## HgBeO2 (space group P-1, triclinic)
r2SCAN+rVV10 results
unit cell volume (Z = 8): 406.7 Å³
volume per atom: 12.71 Å³

## SrEu2Al6Ge6 (space group P-31m, trigonal)
PET-OMat-S (machine-learned potential) results
unit-cell volume (15 atoms): 341.9 Å³

## RhTh2N2 (space group I4/mmm, tetragonal)
r2SCAN meta-GGA results
conventional cell volume: 167.4 Å³
number of formula units Z: 2
volume per atom: 16.74 Å³

## NaFeO2 (space group P4_12_12, tetragonal)
PBE+U results
unit cell volume (Z = 4): 231.0 Å³